Simulation summary

* La₃Pd₄Cu₂ (space group C2/m): r2SCAN (remark: metallic, and in good metals electrons carry most of the heat) bulk modulus divided by modulus of rigidity 4.78, longitudinal acoustic velocity 3.64 km/s, transverse sound velocity 1.47 km/s, Debye sound velocity v_D 1.67 km/s, Debye temperature T_D 177 K, minimum lattice thermal conductivity 0.47 W/mK
* WCrB₂ (space group I4₁md): r2SCAN partial DOS of W 5d states at E_F per eV and W atom 0.47, partial DOS of Cr 3d states at E_F per eV and Cr atom 1.11, partial DOS of B 2p states at E_F per eV and B atom 0.096